Calculations on Mn<sub>4</sub>CoSiB<sub>2</sub> (C2/m) with r²SCAN yield a B<sub>0</sub> of 167 GPa.